Simulation summary

crystal, symmetry, method, hydrostatic bulk modulus [GPa]
Ba3Sr9Al4O16F4, P422, r2SCAN, 99.2
CaMgGe2O6, C2/c, r2SCAN, 90.4
rhombohedral Ta3Zn2Bi3O14, R-3m, r2SCAN, 170
RbCaSb, P4/nmm, r²SCAN+rVV10, 20.5